Calculated properties

DFT-r2SCAN run on PdAu₂In₂ (R3̄m, No. 166) finished: per-atom electron population of the occupied Pd(4d) states = 9.4, centroid of the occupied Pd 4d PDOS (EF = 0) = -3.09 eV, per-atom electron population of the occupied Au(5d) states = 9.7, centroid of the occupied Au 5d PDOS (EF = 0) = -5.02 eV, per-atom electron population of the occupied In(5s) states = 1.1, centroid of the occupied In 5s PDOS (EF = 0) = -6.38 eV
DFT-r2SCAN run on zinc metasilicate (Cmme, No. 67), (1 0 0) surface finished: surface energy γ = 0.9 J/m2
DFT-HSE06 run on Ag₃NbTe₂Se₂ (Cmm2, No. 35) finished: computed smallest valence-to-conduction band separation at the same k-point = 2.20 eV, computed electronic band gap Eg with SOC included = 1.61 eV, computed smallest same-k valence-to-conduction gap with SOC = 2.16 eV
HSE06 with spin–orbit coupling run on BaP₁₀ (Cmc2₁, No. 36), electron transport finished: (PF/τ)_max (300 K) = 16 ×10¹⁰ W/(m K² s), (PF/τ)_max (600 K) = 28 ×10¹⁰ W/(m K² s), (PF/τ)_max (900 K) = 34 ×10¹⁰ W/(m K² s)